Computed values

β-Ga2O3, zirconium–sulfur complex (ZrGa–SO) | DFT-r2SCAN | (+3/+1) charge transition level above the VBM 0.40 eV